tetragonal FeRh2Pt9 in P4/mmm by r2SCAN -> net magnetic moment 0.00 μB per atom
triclinic TiV3O8 in P1 by r2SCAN+U -> net magnetic moment 0.25 μB per atom
monoclinic LiLa3HfTiO9 in P21/c by r2SCAN -> net magnetic moment 0.00 μB per atom
hexagonal W3Si4O8S6 in P-62m by r2SCAN+rVV10 -> net magnetic moment 0.00 μB per atom